With phonons alone in r2SCAN, at 300 K, we obtain for tetragonal ScRh2In (P4/mmm) (spin-orbit: if heavy) an electron-phonon resistivity ρ_e-ph at room temperature of 10.74 μΩ·cm and an electron λ_mfp (300 K, r2SCAN, any SOC correction applied) of 48.6 nm.
Calculations on cubic La4N3F (Pm-3m) (spin-orbit: if heavy) with phonons alone in r2SCAN, at 300 K yield an electron-phonon resistivity ρ_e-ph at room temperature of 39.57 μΩ·cm and an electron λ_mfp (300 K, r2SCAN, any SOC correction applied) of 4.4 nm.